{"formula": "orthorhombic Ga2GeO4", "sg": "#40", "xc": "r²SCAN", "50 K vibrational entropy [J/(mol K)]": 13.3, "100 K vibrational entropy [J/(mol K)]": 43.4, "200 K vibrational entropy [J/(mol K)]": 102.2, "298 K vibrational entropy [J/(mol K)]": 149.8, "600 K vibrational entropy [J/(mol K)]": 254.1, "1000 K vibrational entropy [J/(mol K)]": 338.8}
{"formula": "triclinic Fe13Ge2", "sg": "#2", "xc": "r²SCAN", "E_hull [meV atom⁻¹]": 11, "cohesive energy per atom [eV/atom]": 4.61, "Fermi-level density of states [per eV per atom]": 0.51, "unrenormalised electronic heat capacity coefficient [mJ/(mol K²)]": 17.8, "D_calc [g/cc]": 8.07}
{"formula": "tetragonal Zn3RhCa2Ge4", "sg": "#115", "xc": "r²SCAN", "E_hull [meV atom⁻¹]": 87, "cohesive energy per atom [eV/atom]": 3.38, "Fermi-level density of states [per eV per atom]": 0.36, "unrenormalised electronic heat capacity coefficient [mJ/(mol K²)]": 8.5, "D_calc [g/cc]": 5.96}
{"formula": "rhombohedral MgY2Se", "sg": "#166", "xc": "r2SCAN+rVV10", "E_hull [meV atom⁻¹]": 87, "cohesive energy per atom [eV/atom]": 4.29, "Fermi-level density of states [per eV per atom]": 0.67, "unrenormalised electronic heat capacity coefficient [mJ/(mol K²)]": 6.32, "D_calc [g/cc]": 4.32}